Task: estimate the DFT-r2SCAN result for LaNi3Zn2 (space group P6/mmm).
Answer: bulk modulus K 122 GPa

Task: estimate the DFT-r2SCAN result for Bi2MoO6 (space group Pbca).
Answer: bulk modulus K 50 GPa

Q: What does DFT-r2SCAN give for BaAg₂S₂ (space group I4/mmm)?
A: The bulk modulus K is 60 GPa.

Task: estimate the DFT-r2SCAN result for HfMnP (space group Pnma).
Answer: bulk modulus K 177 GPa

Task: estimate the PET-OMat-S (machine-learned potential) result for BiAuTe₂ (space group R3̄m).
Answer: bulk modulus K 35 GPa

Q: What does DFT-r2SCAN give for Sc4TiN5 (space group I4/m)?
A: The bulk modulus K is 229 GPa.

Q: What does DFT-r2SCAN give for Sc₃Hf₂Co₂ (space group C2/m)?
A: The bulk modulus K is 87 GPa.

Q: What does MACE-MPA-0 (machine-learned potential) give for NbMnIrNi (space group Pmmm)?
A: The bulk modulus K is 208 GPa.

Task: estimate the DFT-r2SCAN result for Au₅InBi (space group P4/mmm).
Answer: bulk modulus K 102 GPa

Q: What does DFT-r2SCAN give for Mg₂Pd₃ (space group C2/m)?
A: The bulk modulus K is 119 GPa.

Q: What does r2SCAN+rVV10 give for ordered ZrSe₁.₅S₁.₅ (space group Pm)?
A: The bulk modulus K is 38 GPa.

Task: estimate the DFT-r2SCAN result for ScRh4ZnGa2 (space group P4/mmm).
Answer: bulk modulus K 194 GPa

Q: What does DFT-r2SCAN give for SrVTeO6 (space group P312)?
A: The bulk modulus K is 104 GPa.

Task: estimate the rev-vdW-DF2 result for Sn2As2Se5 (space group P-3m1).
Answer: bulk modulus K 45 GPa

Q: What does DFT-PBEsol give for MgCu₂SiSSe₃ (space group Cm)?
A: The bulk modulus K is 72 GPa.

Task: estimate the HSE06+D3(BJ) result for MgVAsO₂F₈ (space group Cm).
Answer: bulk modulus K 27 GPa

Task: estimate the DFT-r2SCAN result for RuCuP (space group F4̄3m).
Answer: bulk modulus K 204 GPa

Task: estimate the DFT-PBEsol result for K₂LuInO₄ (space group P2/m).
Answer: bulk modulus K 94 GPa

Q: What does r2SCAN+U give for CuCoAs2O7 (space group P1)?
A: The bulk modulus K is 108 GPa.

Task: estimate the DFT-PBEsol result for Ta3VPt4Al4 (space group P-43m).
Answer: bulk modulus K 182 GPa

Q: What does DFT-r2SCAN give for Sc₆CO₃N₂ (space group C2/m)?
A: The bulk modulus K is 192 GPa.

Q: What does PET-MAD-S 1.6 (machine-learned potential) give for Ba₂Pt₂InSnGe₄ (space group P4mm) (1 + 1 superlattice)?
A: The bulk modulus K is 75 GPa.

Q: What does r2SCAN+rVV10 give for C₂₈H₂₈CuN₁₄ (space group P1̄)?
A: The bulk modulus K is 16 GPa.

Q: What does DFT-r2SCAN give for LiPtAsO₅ (space group P1̄)?
A: The bulk modulus K is 86 GPa.